DFT results

Compound & Space group & System & Method & Result & experiment \\
\hline
Pt$_5$S$_3$Se$_5$Te$_2$ & P3m1 & pressurized to 6 GPa & rVV10 & DOS near E$_F$ (about ±0.4 eV) 0.305 states/eV per atom & - \\
Cu$_2$Ag$_2$Zn & I4/mmm & fixed Pd$_2$Ag$_2$Zn cell & HSE06 hybrid DFT & DOS near E$_F$ (about ±0.2 eV) 0.258 states/eV per atom & - \\
Zn$_3$Al$_4$Cr$_2$O$_{12}$ & C2/m & - & r²SCAN+U & Zn 3d orbital occupancy per atom 9.9; centroid of the occupied Zn 3d PDOS (E$_{VBM}$ = 0) -4.77 eV; Al 3p orbital occupancy per atom 0.6; centroid of the occupied Al 3p PDOS (E$_{VBM}$ = 0) -4.70 eV; Cr 3d orbital occupancy per atom 4.1; centroid of the occupied Cr 3d PDOS (E$_{VBM}$ = 0) -1.91 eV & - \\
CaMg$_3$(CO$_3$)$_4$ & R32 & - & r2SCAN meta-GGA & n (E ⊥ c) 1.679; refractive index n$_c$ (E ∥ c) 1.511 & refractive index 1.622 (huntite, at 589 nm, in the basal plane), refractive index 1.615 (huntite, at 589 nm, along c) \\
CsRbGa2S4 & C2 & - & PET-OMAD-S (machine-learned potential) & θ$_D$ from elastic constants 157.9 K & - \\
K$_2$LaReN$_4$ & I-4 & - & TM & electron band mass 0.89 m0 & - \\
YMgTiS4 & Imma & - & r2SCAN meta-GGA & E$_{hull}$ 69 meV atom⁻¹; cohesive energy of the solid 5.05 eV/atom; density ρ 3.08 g/cm^3 & - \\
Ge$_5$Si$_2$C & Cmm2 & pressurized to 12 GPa & GGA-PBEsol & lowest zone-centre optic mode frequency (negative when imaginary) 60.76 1/cm & - \\